DFT-r2SCAN gives La₃Ga₈ (space group Immm) a lanthanum 5d occupation number per atom of 2.1, a centroid of the occupied La 5d PDOS (EF = 0) of -2.08 eV, a lanthanum 4f occupation number per atom of 0.1, a centroid of the occupied La 4f PDOS (EF = 0) of -1.61 eV, a gallium 4s occupation number per atom of 1.0 and a centroid of the occupied Ga 4s PDOS (EF = 0) of -6.83 eV. DFT-r2SCAN predicts that Mo₆Cr₇ (space group R-3m) has a molybdenum 4d occupation number per atom of 5.2, a centroid of the occupied Mo 4d PDOS (EF = 0) of -2.58 eV, a chromium 3d occupation number per atom of 5.1 and a centroid of the occupied Cr 3d PDOS (EF = 0) of -2.12 eV. DFT-r2SCAN predicts that MgGeWO₆ (space group P-31c) has a germanium 4s occupation number per atom of 0.5, a centre of gravity of the occupied Ge 4s states with respect to the top of the valence band of -7.17 eV, a germanium 4p occupation number per atom of 0.9, a centre of gravity of the occupied Ge 4p states with respect to the top of the valence band of -4.57 eV, a tungsten 5d occupation number per atom of 3.0 and a centre of gravity of the occupied W 5d states with respect to the top of the valence band of -4.17 eV. r²SCAN+rVV10 gives C₂₀H₂₀N₂O₈Zn (space group P-1) a carbon 2p occupation number per atom of 2.6, a centre of gravity of the occupied C 2p states with respect to the top of the valence band of -5.56 eV, an oxygen 2p occupation number per atom of 4.7 and a centre of gravity of the occupied O 2p states with respect to the top of the valence band of -4.20 eV. DFT-r2SCAN gives Sc₃AgIn₂ (space group P4/mmm) an indium 5p occupation number per atom of 2.5 and a centroid of the occupied In 5p PDOS (EF = 0) of -2.53 eV. r²SCAN+U gives Na₃LiCuTeO₆ (space group C2) a copper 3d occupation number per atom of 9.2, a centre of gravity of the occupied Cu 3d states with respect to the top of the valence band of -3.22 eV, a tellurium 5s occupation number per atom of 0.7, a centre of gravity of the occupied Te 5s states with respect to the top of the valence band of -9.31 eV, a tellurium 5p occupation number per atom of 1.3 and a centre of gravity of the occupied Te 5p states with respect to the top of the valence band of -5.35 eV. DFT-r2SCAN gives LaPdGa2 (space group R-3m) a lanthanum 5d occupation number per atom of 2.1, a centroid of the occupied La 5d PDOS (EF = 0) of -1.78 eV, a lanthanum 4f occupation number per atom of 0.1, a centroid of the occupied La 4f PDOS (EF = 0) of -1.31 eV, a palladium 4d occupation number per atom of 9.2 and a centroid of the occupied Pd 4d PDOS (EF = 0) of -3.29 eV. DFT-r2SCAN predicts that Sr₂Ni₄InGe₃ (space group P-4m2) has a germanium 4s occupation number per atom of 1.6, a centroid of the occupied Ge 4s PDOS (EF = 0) of -8.78 eV, a germanium 4p occupation number per atom of 3.3 and a centroid of the occupied Ge 4p PDOS (EF = 0) of -3.00 eV.